Calculated properties

ZnNiSc (Pnma, #62); r2SCAN meta-GGA; volume-normalised absorption cross-section of a small spherical particle in water over 400–700 nm: 15 μm²/μm³; volume-normalised absorption cross-section of a small spherical particle in water over 700–1350 nm: 4.8 μm²/μm³
Ir5Ti3 (Cmmm, #65); r2SCAN meta-GGA; volume-normalised absorption cross-section of a small spherical particle in water over 400–700 nm: 6.8 μm²/μm³; volume-normalised absorption cross-section of a small spherical particle in water over 700–1350 nm: 3.0 μm²/μm³
Sc3Ca (P-6m2, #187); r2SCAN meta-GGA; volume-normalised absorption cross-section of a small spherical particle in water over 400–700 nm: 24 μm²/μm³; volume-normalised absorption cross-section of a small spherical particle in water over 700–1350 nm: 5.7 μm²/μm³
Nb2RuIr (P4/mmm); r2SCAN meta-GGA; volume-normalised absorption cross-section of a small spherical particle in water over 400–700 nm: 7.8 μm²/μm³; volume-normalised absorption cross-section of a small spherical particle in water over 700–1350 nm: 5.8 μm²/μm³
ordered ScMg0.5Zn0.5Ga (P-6m2, #187); r2SCAN meta-GGA; volume-normalised absorption cross-section of a small spherical particle in water over 400–700 nm: 16 μm²/μm³; volume-normalised absorption cross-section of a small spherical particle in water over 700–1350 nm: 5.7 μm²/μm³
Ga6Hf10C (P-31m, #162); r2SCAN meta-GGA; volume-normalised absorption cross-section of a small spherical particle in water over 400–700 nm: 16 μm²/μm³; volume-normalised absorption cross-section of a small spherical particle in water over 700–1350 nm: 5.7 μm²/μm³
Zn3IrMg2 (R-3m, #166); r2SCAN meta-GGA; volume-normalised absorption cross-section of a small spherical particle in water over 400–700 nm: 15 μm²/μm³; volume-normalised absorption cross-section of a small spherical particle in water over 700–1350 nm: 5.8 μm²/μm³
CuTaZr (P4/nmm, #129); r2SCAN meta-GGA; volume-normalised absorption cross-section of a small spherical particle in water over 400–700 nm: 12 μm²/μm³; volume-normalised absorption cross-section of a small spherical particle in water over 700–1350 nm: 5.7 μm²/μm³
AuMo4V5 (P4/mmm, #123); r2SCAN meta-GGA; volume-normalised absorption cross-section of a small spherical particle in water over 400–700 nm: 11 μm²/μm³; volume-normalised absorption cross-section of a small spherical particle in water over 700–1350 nm: 3.2 μm²/μm³
Bi3GaPd12 (P4/mmm, #123); r2SCAN meta-GGA; volume-normalised absorption cross-section of a small spherical particle in water over 400–700 nm: 12 μm²/μm³; volume-normalised absorption cross-section of a small spherical particle in water over 700–1350 nm: 3.0 μm²/μm³
PbAl5Ba5 (P-6m2, #187); r2SCAN meta-GGA; volume-normalised absorption cross-section of a small spherical particle in water over 400–700 nm: 15 μm²/μm³; volume-normalised absorption cross-section of a small spherical particle in water over 700–1350 nm: 4.9 μm²/μm³
Sr2LaGe6 (P6/mmm); r2SCAN meta-GGA; volume-normalised absorption cross-section of a small spherical particle in water over 400–700 nm: 18 μm²/μm³; volume-normalised absorption cross-section of a small spherical particle in water over 700–1350 nm: 7.4 μm²/μm³
MnW2VB4 (Pmm2, #25); r2SCAN meta-GGA; volume-normalised absorption cross-section of a small spherical particle in water over 400–700 nm: 14 μm²/μm³; volume-normalised absorption cross-section of a small spherical particle in water over 700–1350 nm: 4.4 μm²/μm³
Ga3Ag2Sc3 (Cmcm, #63); r2SCAN meta-GGA; volume-normalised absorption cross-section of a small spherical particle in water over 400–700 nm: 20 μm²/μm³; volume-normalised absorption cross-section of a small spherical particle in water over 700–1350 nm: 6.3 μm²/μm³
Ag3GaAl4 (Pmn21); r2SCAN meta-GGA; volume-normalised absorption cross-section of a small spherical particle in water over 400–700 nm: 7.9 μm²/μm³; volume-normalised absorption cross-section of a small spherical particle in water over 700–1350 nm: 2.2 μm²/μm³
Al2CuCa (Cmcm, #63); r2SCAN meta-GGA; volume-normalised absorption cross-section of a small spherical particle in water over 400–700 nm: 15 μm²/μm³; volume-normalised absorption cross-section of a small spherical particle in water over 700–1350 nm: 6.5 μm²/μm³
MoNb2Te6 (C2/m, #12); r2SCAN+rVV10; volume-normalised absorption cross-section of a small spherical particle in water over 400–700 nm: 9.0 μm²/μm³; volume-normalised absorption cross-section of a small spherical particle in water over 700–1350 nm: 4.9 μm²/μm³
RuMg2LaSr (P4/mmm, #123); r2SCAN meta-GGA; volume-normalised absorption cross-section of a small spherical particle in water over 400–700 nm: 25 μm²/μm³; volume-normalised absorption cross-section of a small spherical particle in water over 700–1350 nm: 11 μm²/μm³
Sr2AgIn4Ga3 (P-4m2); r2SCAN meta-GGA; volume-normalised absorption cross-section of a small spherical particle in water over 400–700 nm: 12 μm²/μm³; volume-normalised absorption cross-section of a small spherical particle in water over 700–1350 nm: 5.2 μm²/μm³
In3ZnY2 (P6_3/mmc, #194); r2SCAN meta-GGA; volume-normalised absorption cross-section of a small spherical particle in water over 400–700 nm: 13 μm²/μm³; volume-normalised absorption cross-section of a small spherical particle in water over 700–1350 nm: 5.3 μm²/μm³
Ti3ZnC (C2/m); r2SCAN meta-GGA; volume-normalised absorption cross-section of a small spherical particle in water over 400–700 nm: 15 μm²/μm³; volume-normalised absorption cross-section of a small spherical particle in water over 700–1350 nm: 5.3 μm²/μm³
Os2Al3 (I4/mmm); r2SCAN meta-GGA; volume-normalised absorption cross-section of a small spherical particle in water over 400–700 nm: 7.8 μm²/μm³; volume-normalised absorption cross-section of a small spherical particle in water over 700–1350 nm: 11 μm²/μm³
La3Ir2Pt2Si4 (Immm); r2SCAN meta-GGA; volume-normalised absorption cross-section of a small spherical particle in water over 400–700 nm: 15 μm²/μm³; volume-normalised absorption cross-section of a small spherical particle in water over 700–1350 nm: 6.4 μm²/μm³
Y3Se4 (C2/m, #12); r2SCAN+rVV10; volume-normalised absorption cross-section of a small spherical particle in water over 400–700 nm: 3.9 μm²/μm³; volume-normalised absorption cross-section of a small spherical particle in water over 700–1350 nm: 12 μm²/μm³
Sn2ZnTb (P4/nmm, #129); r2SCAN meta-GGA; volume-normalised absorption cross-section of a small spherical particle in water over 400–700 nm: 11 μm²/μm³; volume-normalised absorption cross-section of a small spherical particle in water over 700–1350 nm: 6.2 μm²/μm³
3R-Ta2CS2 (R-3m, #166); r2SCAN+rVV10; volume-normalised absorption cross-section of a small spherical particle in water over 400–700 nm: 12 μm²/μm³; volume-normalised absorption cross-section of a small spherical particle in water over 700–1350 nm: 12 μm²/μm³
PbTh (I4_1/amd, #141); r2SCAN meta-GGA; volume-normalised absorption cross-section of a small spherical particle in water over 400–700 nm: 13 μm²/μm³; volume-normalised absorption cross-section of a small spherical particle in water over 700–1350 nm: 4.9 μm²/μm³
SrGa2Sb2 (R-3m); r2SCAN+rVV10; volume-normalised absorption cross-section of a small spherical particle in water over 400–700 nm: 7.6 μm²/μm³; volume-normalised absorption cross-section of a small spherical particle in water over 700–1350 nm: 1.2 μm²/μm³
Hf3Se (Cmcm, #63); r2SCAN meta-GGA; volume-normalised absorption cross-section of a small spherical particle in water over 400–700 nm: 13 μm²/μm³; volume-normalised absorption cross-section of a small spherical particle in water over 700–1350 nm: 4.3 μm²/μm³
Sn6AuSr2 (Amm2, #38); r2SCAN meta-GGA; volume-normalised absorption cross-section of a small spherical particle in water over 400–700 nm: 20 μm²/μm³; volume-normalised absorption cross-section of a small spherical particle in water over 700–1350 nm: 3.8 μm²/μm³
Zn5Cu5Mg2 (Pmmm, #47); r2SCAN meta-GGA; volume-normalised absorption cross-section of a small spherical particle in water over 400–700 nm: 20 μm²/μm³; volume-normalised absorption cross-section of a small spherical particle in water over 700–1350 nm: 2.7 μm²/μm³
ScHf2Ni4Ge2Si2 (Immm); r2SCAN meta-GGA; volume-normalised absorption cross-section of a small spherical particle in water over 400–700 nm: 12 μm²/μm³; volume-normalised absorption cross-section of a small spherical particle in water over 700–1350 nm: 4.1 μm²/μm³